First-principles data

According to DFT (r2SCAN), Fe<sub>8</sub>Co<sub>2</sub>Ga (space group C2/m) has a density of 8.13 g/cm³, an energy above competing phases of 45 meV/atom, a cohesive energy of 4.60 eV/atom and a states at Fermi level of 0.45 per eV per atom.

According to hybrid DFT (HSE06), CdHgZn3S3Te2 (space group Cm) has a density of 5.623 g/cm³, a mean distance to the nearest neighbour of 2.458 Å, a lattice constant a of 13.76 Å, a lattice constant b of 4.162 Å, a lattice constant c of 10.20 Å and a β of the conventional cell of 119.5 °.

According to DFT (r2SCAN), Sc4Sb2N3 (space group P-3m1) has a density of 5.17 g/cm³, a cohesive energy of 5.55 eV/atom and a states at Fermi level of 0.171 per eV per atom.

At the r2SCAN+rVV10 level, amorphous tin gallium oxide (Sn<sub>0.72</sub>Ga<sub>0.28</sub>O<sub>1.86</sub>) (remark: a learned potential made the glass) shows a density of 6.277 g/cm³, a Young's modulus of 126.596 GPa, a mean coordination of the cations of 5.563, a mean bond length of 2.031 Å and a formation energy of -1.801 eV/atom.

At the DFT (r2SCAN) level, LiB<sub>2</sub>C<sub>2</sub> (space group Pnnm) shows a density of 1.95 g/cm³, an energy above competing phases of 216 meV/atom, a cohesive energy of 5.92 eV/atom and a states at Fermi level of 0.23 per eV per atom.

According to r2SCAN+rVV10, Rb2Sn2(NH3) (space group P21/c) has a density of 3.66 g/cm³, an energy above competing phases of -11 meV/atom and a cohesive energy of 2.94 eV/atom.

According to a learned potential, amorphous Si-Sr-Mg-O (cation ratio Si:Sr:Mg = 82:12:6) has a density of 2.511 g/cm³, a number density of 66.507 atoms/nm³ and a mean coordination of the cations of 4.340.

At the DFT (r2SCAN) level, amorphous Co69Ta19Mn12 (remark: a learned potential made the glass) shows a density of 10.824 g/cm³, a mean coordination of 12.56, a mean bond length of 2.615 Å and a formation energy of 0.046 eV/atom.

According to DFT (r2SCAN), Ta<sub>2</sub>N (space group P-3m1) (nonmagnetic calculation) has a density of 15.60 g/cm³, a cohesive energy of 7.77 eV/atom and a states at Fermi level of 0.376 per eV per atom. In experiments on Ta2N (P63/mmc), the density is 15.6 g/cm³ (300 K, bulk material) and the cohesive energy is 7.98 eV per atom (atomization enthalpy at 298 K, thermochemical cycle).

At the DFT (r2SCAN) level, In<sub>2</sub>AlN<sub>3</sub> (space group P6<sub>3</sub>mc) shows a density of 5.98 g/cm³, an energy above competing phases of 115 meV/atom and a cohesive energy of 4.29 eV/atom.

According to DFT (r2SCAN), LaY<sub>3</sub>Zn<sub>3</sub>Ga (space group R-3m) (R-3m ordering, 50% unlike pairs) has a density of 5.866 g/cm³, a mean distance to the nearest neighbour of 3.054 Å, a lattice constant a of 5.123 Å and a lattice constant c of 50.18 Å.

At the DFT (PBEsol) level, Li2SrZn2Si2 (space group R-3m) shows a density of 3.75 g/cm³, an energy above competing phases of -18 meV/atom and a states at Fermi level of 0.22 per eV per atom.